Task: estimate the DFT-r2SCAN result for cubic BiPd<sub>2</sub>Mg (space group #225).
Answer: bare conduction-electron plasma energy E<sub>p</sub> 5.17 eV, first (lowest) plasmon energy 12.43 eV, solar absorptance of an opaque sample 41 %, visible transmittance T<sub>vis</sub> at a film thickness of 10 nm 22 % and average imaginary part of the interband relative permittivity (800–2500 nm) 29

Q: What does DFT-r2SCAN give for La4AgGa (space group P4/mcc)?
A: The formation energy is -0.28 eV/atom.

Task: estimate the DFT-r2SCAN result for hexagonal GaZnV<sub>4</sub>N<sub>2</sub> (space group #187).
Answer: volume 11.6 Å^3/atom

Q: What does DFT-r2SCAN give for NaBa4B10O18ClF2 (space group P21/c)?
A: The shortest B–O bond length is 1.35 Å, the shortest Na–F bond length is 2.26 Å, the shortest Ba–F bond length is 2.61 Å, the shortest Ba–O bond length is 2.65 Å and the shortest Ba–Cl bond length is 3.25 Å.

Task: estimate the DFT-PBEsol result for CsAuS (space group Cmcm).
Answer: lowest optical-branch frequency at the BZ center (negative for an imaginary mode) 24.20 cm⁻¹

Task: estimate the DFT-r2SCAN result for Sc4C2As (space group Cmcm).
Answer: density of states at the Fermi level 0.17 per eV per atom

Task: estimate the vdW-DF3-opt2 result for orthorhombic Mg<sub>4</sub>SbAsN (space group #63) (remark: doubtful: it includes the strain energy of another functional's geometry).
Answer: energy relative to the composition-weighted average of Mg<sub>4</sub>Sb<sub>2</sub>N and Mg<sub>4</sub>As<sub>2</sub>N in their I4/mmm forms 15.83 meV atom⁻¹

Task: estimate the r2SCAN+U+rVV10 result for Rb2FeI4 (space group P21).
Answer: energy offset ΔE to the next same-spin valence band 0.03 eV

Task: estimate the DFT-HSE06 result for monoclinic ordered PbS<sub>0.4</sub>Se<sub>0.4</sub>Te<sub>0.2</sub> (space group #12) (-2.25% uniaxial strain along [010], other dimensions held).
Answer: calculated E<sub>gap</sub> 0.73 eV

Task: estimate the r2SCAN+rVV10 result for CaY2Po4 (space group P2/m).
Answer: electron effective mass m* 0.37 m0

Q: What does HSE06 + SOC give for Al0.125Ga0.875As/In0.1875Al0.8125P on GaAs(001)?
A: The band offset CBM(second layer) − CBM(first layer) is -0.203 eV, the band offset VBM(first layer) − VBM(second layer) is 0.802 eV, the calculated band gap of the first layer is 1.44 eV and the calculated band gap of the second layer is 2.04 eV.

Task: estimate the EV93 result for hexagonal CuGdO<sub>2</sub> (space group #194) (at 4.5 GPa).
Answer: max. atomic spin moment m<sub>s</sub> 6.732 Bohr magnetons

Q: What does DFT-r2SCAN give for CaAg2Ge2 (space group P4/nmm)?
A: The Ag 4d orbital occupancy per atom is 9.8, the E<sub>F</sub>-referenced center of mass of the occupied Ag 4d partial DOS is -5.28 eV, the Ge 4s orbital occupancy per atom is 1.7, the E<sub>F</sub>-referenced center of mass of the occupied Ge 4s partial DOS is -8.37 eV, the Ge 4p orbital occupancy per atom is 3.3 and the E<sub>F</sub>-referenced center of mass of the occupied Ge 4p partial DOS is -2.72 eV.

Task: estimate the DFT-r2SCAN result for hexagonal Zr<sub>4</sub>C<sub>3</sub>As (space group #194).
Answer: formation energy -1.08 eV/atom

Task: estimate the r2SCAN with HSE06 band edges result for Al on Hf's site in Ba4Hf3O10 (space group I4/mmm) (site 4e at 0 0 0.14).
Answer: zero-phonon line for electron capture in charge state 0 4.03 eV, relaxation energy for electron capture in charge state 0 1.02 eV, ⟨ħω⟩ (e⁻ capture, initial q = 0) 53 meV, lower-bound Huang-Rhys factor for capture of an electron by the defect with charge 0 19.4, configuration-coordinate crossing-point barrier for electron capture by the 0 charge state 2.21 eV and emission peak energy for radiative electron capture in charge state 0 3.01 eV

Q: What does PET-OMat-S+D3(BJ) (machine-learned potential) give for triclinic TeOF<sub>2</sub> (space group #1)?
A: The lowest optical-branch frequency at the BZ center (negative for an imaginary mode) is 116.8 cm⁻¹.

Q: What does DFT-r2SCAN give for monoclinic Ag<sub>2</sub>ZrB<sub>2</sub>O<sub>6</sub> (space group #12)?
A: The density of states effective mass for electrons is 0.44 m0, the conduction band effective density of states N<sub>c</sub> at room temperature is 7.4e+18 per cm³, the energy offset of the second conduction band from the first is 2.21 eV, the m<sub>h</sub> is 2.3 m0, the hole DOS mass m<sub>dh</sub> is 3.9 m0 and the 300 K effective density of valence-band states N<sub>V</sub> is 1.9e+20 per cm³.

Q: What does DFT-r2SCAN give for monoclinic Al<sub>3</sub>GdCaO<sub>7</sub> (space group #4)?
A: The formation energy is -3.41 eV/atom.

Task: estimate the DFT-r2SCAN result for trigonal Mo<sub>2</sub>C (space group #164).
Answer: imaginary dielectric function ε<sub>2</sub> (interband only) at 0.5 eV 45, imaginary dielectric function ε<sub>2</sub> (interband only) at 0.75 eV 41, imaginary dielectric function ε<sub>2</sub> (interband only) at 1 eV 29, imaginary dielectric function ε<sub>2</sub> (interband only) at 1.25 eV 31, imaginary dielectric function ε<sub>2</sub> (interband only) at 1.5 eV 41 and imaginary dielectric function ε<sub>2</sub> (interband only) at 2 eV 27

Q: What does r2SCAN and r2SCAN+rVV10 give for BaSrTeSe (space group R3m)?
A: The n<sub>o</sub> is 2.270 and the refractive index n<sub>c</sub> (E ∥ c) is 2.267.

Q: What does r2SCAN + SOC give for Ca2Bi2O2Se3 (space group C2/m) (remark: The undoped crystal's own electrons and holes change the coefficient by 10 μV/K or more up to 10¹⁸ per cm³ at 900 K, and the second set's often at heavier doping and lower temperature too. Those values hang on the gap, and on giving electrons and holes the same relaxation time. r2SCAN usually makes a gap too narrow. HSE06 gives these bands a gap of 0.97 eV)?
A: The intrinsic carrier concentration at 600 K is 2.6e+16 per cm³ and the intrinsic carrier concentration at 900 K is 7.9e+17 per cm³.

Q: What does DFT-r2SCAN give for tetragonal ZnAuSc<sub>2</sub> (space group #123)?
A: The V<sub>zz</sub>(Sc) is -1.62 ×10²¹ V/m², the asymmetry parameter η of the Sc EFG tensor is 0.84, the magnitude of C<sub>Q</sub>(Sc) is 8.64 MHz, the highest pure quadrupole resonance frequency of scandium is 1.71 MHz, the V<sub>zz</sub>(Zn) is -2.24 ×10²¹ V/m² and the asymmetry parameter η of the Zn EFG tensor is 0.00.

Task: estimate the WC result for chalcopyrite MgSiP<sub>2</sub> (-2.25% uniaxial strain along [001], other dimensions held).
Answer: strain energy per atom 2.531 meV atom⁻¹ and uniaxial stress σ (positive in tension) -1.726 GPa

Task: estimate the DFT-HSE06 result for Li on Zn's site next to a vacancy of Zn in InGaZnO4 (space group P2/m) (an ordered alloy).
Answer: metastable (-/2-) thermodynamic transition level above the valence band edge 1.35 eV and metastable (-/2-) thermodynamic transition level below the conduction band edge 1.63 eV

Q: What does r2SCAN+rVV10 give for a film of tetragonal YSi<sub>2</sub>(101) on Hf<sub>5</sub>Te<sub>4</sub>(110)?
A: The work of separation (WoS) is 1.23 J/m², the minimum distance across the interface d<sub>min</sub> is 2.66 Å and the contact potential difference is 0.16 eV.

Task: estimate the r2SCAN+U result for tetragonal Fe<sub>2</sub>CuCa<sub>2</sub>BaO<sub>7</sub> (space group #123).
Answer: bulk modulus B 137 GPa

Q: What does DFT-r2SCAN give for chalcopyrite AlAgS<sub>2</sub> (space group #122) (remark: signs depend on the cell's orientation)?
A: The nonlinear optical coefficient d<sub>14</sub> is 3.50 pm/V.

Task: estimate the DFT-r2SCAN result for N on O's site next to S on O's site in β-Ga2O3 (space group C2/m).
Answer: binding energy E<sub>b</sub> (positive means attraction) for N<sub>O</sub><sup>+</sup> + S<sub>O</sub><sup>2+</sup> ⇌ (N<sub>O</sub>-S<sub>O</sub>)<sup>3+</sup> 1.28 eV, binding energy E<sub>b</sub> (positive means attraction) for N<sub>O</sub><sup>+</sup> + S<sub>O</sub><sup>0</sup> ⇌ (N<sub>O</sub>-S<sub>O</sub>)<sup>+</sup> 1.86 eV and binding energy E<sub>b</sub> (positive means attraction) for N<sub>O</sub><sup>-</sup> + S<sub>O</sub><sup>0</sup> ⇌ (N<sub>O</sub>-S<sub>O</sub>)<sup>-</sup> 0.04 eV

Task: estimate the r2SCAN+rVV10 result for TiSbS4 (space group C2/m).
Answer: density of states at the Fermi level 0.34 per eV per atom

Q: What does DFT-HSE06 give for monoclinic PuAgRbTeSe<sub>2</sub> (space group #11)?
A: The calculated E<sub>gap</sub> is 0.00 eV.

Q: What does DFT-r2SCAN give for tetragonal Cu<sub>2</sub>Pd<sub>9</sub>Zr (space group #123)?
A: The volume is 14.8 Å^3/atom.

Task: estimate the r2SCAN+rVV10 and r2SCAN result for orthorhombic ZnCaBaSb<sub>2</sub> (space group #36) (remark: signs depend on the cell's orientation).
Answer: piezoelectric matrix element e<sub>15</sub> (stress-charge form) 0.12 C/m2, piezoelectric matrix element e<sub>24</sub> (stress-charge form) 0.25 C/m2, piezoelectric matrix element e<sub>31</sub> (stress-charge form) 0.29 C/m2, piezoelectric matrix element e<sub>32</sub> (stress-charge form) 0.52 C/m2 and piezoelectric matrix element e<sub>33</sub> (stress-charge form) -0.77 C/m2